amorphous Zr0.8Sc0.2O1.9 on 4H-SiC
functional: dielectric-dependent PBE0
remark: a learned potential made the glass
calculated forbidden gap width of the dielectric: 5.724 eV